Calculated properties

* orthorhombic TbMoB₄ (terbium molybdenum boride) (Pbam, No. 55): r²SCAN effective mass of electrons 0.53 m_0
* triclinic C₆H₃I₂NO₃ (P1̄, No. 2): rSCAN (remark: doubtful: it includes the strain energy of another functional's geometry) enthalpy of formation -0.2 eV/atom